First-principles data

Task: estimate the r²SCAN+rVV10 with HSE06 band edges result for substitutional manganese on the tin site in orthorhombic Sr2SnS4 in #40 (remark: further charges may be stable).
Answer: ZPL energy for electron capture by the 0 charge state 1.86 eV

Q: What does r²SCAN+rVV10 with HSE06 band edges give for antisite selenium on the mercury sublattice in tetragonal ordered Hg0.5Zn0.5Se in #122 (remark: further charges may be stable)?
A: The ZPL energy for electron capture by the +1 charge state is 0.71 eV, the Franck–Condon relaxation energy on electron trapping by the +1 charge state is 0.43 eV, the average phonon energy for electron capture in charge state +1 is 19 meV, the Huang–Rhys factor S (lower bound, electron capture, q = +1) is 22.4 and the classical NMP barrier (e⁻ capture, initial charge state +1) is 0.05 eV.

Task: estimate the r²SCAN with HSE06 band edges result for a vacancy on the oxygen sublattice in trigonal CsScMo2O8 in #164 (Wyckoff position 6i (0.17, 0.83, 0.35)) (remark: further charges may be stable).
Answer: ZPL position for hole capture by a center of charge +1 2.90 eV, relaxation energy E_rel (hole capture, initial charge +1) 1.05 eV, mean energy of the phonons coupled to hole capture by a centre of charge +1 79 meV, classical NMP hole-capture barrier (initial charge state +1) 0.81 eV, vertical emission energy for radiative hole capture by the +1 state 1.85 eV and emission linewidth at 300 K for hole capture by the +1 charge state 0.71 eV

Task: estimate the r²SCAN with HSE06 band edges result for substitutional hafnium on the tantalum site in monoclinic RbTaO3 (Wyckoff position 4h (0, 0.19, 0.5)).
Answer: ZPL energy for electron capture by the 0 charge state 3.99 eV, Franck–Condon relaxation energy on electron trapping by the 0 charge state 1.50 eV, average phonon energy for electron capture in charge state 0 56 meV, Huang–Rhys factor S (lower bound, electron capture, q = 0) 26.6, classical NMP barrier (e⁻ capture, initial charge state 0) 1.04 eV and photoluminescence peak energy for radiative recombination of a conduction-band electron with the defect in charge state 0 2.49 eV

Task: estimate the r²SCAN with HSE06 band edges result for substitutional bromine on the selenium site in tetragonal SrCuSeF in #129.
Answer: ZPL position for hole capture by a center of charge -1 1.68 eV, relaxation energy E_rel (hole capture, initial charge -1) 0.55 eV, mean energy of the phonons coupled to hole capture by a centre of charge -1 19 meV, Huang–Rhys factor (lower bound) for hole capture in the -1 charge state 29.2, classical NMP hole-capture barrier (initial charge state -1) 0.57 eV and vertical emission energy for radiative hole capture by the -1 state 1.12 eV

Q: What does r²SCAN with HSE06 band edges give for substitutional sulfur on the nitrogen site in monoclinic La(CN2)Cl in #11 (site multiplicity 2, Wyckoff letter e, coordinates 0.12 0.25 0.88)?
A: The ZPL position for hole capture by a center of charge -1 is 2.85 eV, the relaxation energy E_rel (hole capture, initial charge -1) is 1.03 eV, the mean energy of the phonons coupled to hole capture by a centre of charge -1 is 85 meV, the Huang–Rhys factor (lower bound) for hole capture in the -1 charge state is 12.1 and the vertical emission energy for radiative hole capture by the -1 state is 1.81 eV.

Q: What does r²SCAN with HSE06 band edges give for substitutional nitrogen on the oxygen site in cubic La2O3?
A: The ZPL energy for electron capture by the 0 charge state is 2.73 eV, the Franck–Condon relaxation energy on electron trapping by the 0 charge state is 0.99 eV, the average phonon energy for electron capture in charge state 0 is 44 meV, the Huang–Rhys factor S (lower bound, electron capture, q = 0) is 22.3 and the photoluminescence peak energy for radiative recombination of a conduction-band electron with the defect in charge state 0 is 1.74 eV.

Q: What does r²SCAN with HSE06 band edges give for a vacancy on the boron sublattice in rhombohedral B6P in #166 (Wyckoff position 18h (0.1, 0.9, 0.38))?
A: The ZPL position for hole capture by a center of charge -1 is 1.90 eV, the relaxation energy E_rel (hole capture, initial charge -1) is 0.29 eV, the mean energy of the phonons coupled to hole capture by a centre of charge -1 is 61 meV, the Huang–Rhys factor (lower bound) for hole capture in the -1 charge state is 4.7, the classical NMP hole-capture barrier (initial charge state -1) is 2.28 eV and the vertical emission energy for radiative hole capture by the -1 state is 1.61 eV.

Task: estimate the r²SCAN with HSE06 band edges result for Rh vacancy in Sr2RhTaO6 in I4/m (remark: further charges may be stable).
Answer: ZPL energy for electron capture by the -2 charge state 2.46 eV, Franck–Condon relaxation energy on electron trapping by the -2 charge state 0.45 eV, average phonon energy for electron capture in charge state -2 84 meV, Huang–Rhys factor S (lower bound, electron capture, q = -2) 5.3, classical NMP barrier (e⁻ capture, initial charge state -2) 2.28 eV and photoluminescence peak energy for radiative recombination of a conduction-band electron with the defect in charge state -2 2.02 eV

Q: What does r²SCAN with HSE06 band edges give for interstitial O in Li8Nb2O9 in P-1?
A: The ZPL energy for electron capture by the -1 charge state is 2.47 eV, the Franck–Condon relaxation energy on electron trapping by the -1 charge state is 1.44 eV, the photoluminescence peak energy for radiative recombination of a conduction-band electron with the defect in charge state -1 is 1.03 eV and the emission linewidth at 300 K for electron capture by the -1 charge state is 0.77 eV.

Q: What does HSE06 give for substitutional carbon on the oxygen site in H-type La2Si2O7 (Wyckoff position 2i (0.3, 0.9, 0.98)) (remark: further charges may be stable)?
A: The ZPL position for hole capture by a center of charge -1 is 3.50 eV, the relaxation energy E_rel (hole capture, initial charge -1) is 2.05 eV, the mean energy of the phonons coupled to hole capture by a centre of charge -1 is 46 meV, the Huang–Rhys factor (lower bound) for hole capture in the -1 charge state is 45.0, the classical NMP hole-capture barrier (initial charge state -1) is 0.26 eV and the vertical emission energy for radiative hole capture by the -1 state is 1.45 eV.

Task: estimate the r²SCAN with HSE06 band edges result for substitutional carbon on the nitrogen site in monoclinic Zr3O3N2 in #8 (Wyckoff position 2a (0.09, 0, 0.18)) (remark: further charges may be stable).
Answer: ZPL energy for electron capture by the 0 charge state 2.59 eV, Franck–Condon relaxation energy on electron trapping by the 0 charge state 0.68 eV, average phonon energy for electron capture in charge state 0 59 meV, Huang–Rhys factor S (lower bound, electron capture, q = 0) 11.6 and photoluminescence peak energy for radiative recombination of a conduction-band electron with the defect in charge state 0 1.91 eV